First-principles data

According to DFT-LDA, hexagonal Ni3N has a unit cell volume (8 atoms) of 73.93 Å³.
At the r²SCAN level, SrPb3 (space group R-3m, No. 166) shows a unit cell volume (hexagonal axes, 24 atoms) of 892.8 Å³ and a volume per atom of 37.20 Å³.
According to r²SCAN, TiNiCo4 (space group F-43m, No. 216) (remark: doubtful) has a unit cell volume (Z = 4) of 283.2 Å³.
According to r2SCAN+rVV10, Au2MoO4(CO2) (space group I-4c2) has a unit cell volume (Z = 4) of 636.0 Å³ and a volume per atom of 15.90 Å³.
According to PBE+D3(BJ), demicheleite-(Br) (BiSBr) (space group Pnma, No. 62) has a unit cell volume of 321.6 Å³, a number of atoms in the cell of 12 and a volume per atom of 26.80 Å³.
According to MACE-MPA-0+D3(BJ) (machine-learned potential), NaLaAu4O8 (space group I-4, No. 82) has a unit cell volume of 384.8 Å³ and a number of formula units Z of 2.
According to r2SCAN+rVV10, La4CBi2 (space group I4/mmm, No. 139) has a unit cell volume (14 atoms) of 441.8 Å³.
At the SevenNet-0 (machine-learned potential) level, BaPbF2Br2 (space group R-3m) shows a unit cell volume (hexagonal axes, Z = 3) of 528.7 Å³ and a volume per atom of 29.37 Å³.
According to GGA-PBEsol, SrBi2NbO6 (space group R3, No. 146) has a unit cell volume (hexagonal axes) of 450.0 Å³ and a number of atoms in the cell of 30.
According to GGA-PBEsol, HfAl5 (space group Cmmm) has a unit cell volume of 200.1 Å³ and a number of formula units Z of 2.
At the DFT-LDA level, ordered HfGa0.5Al0.5 (space group Fm-3m, No. 225) shows a unit cell volume of 282.9 Å³ and a number of atoms in the cell of 16.
According to r²SCAN, CdCuSb2 (space group Amm2, No. 38) has a unit cell volume (Z = 2) of 201.5 Å³.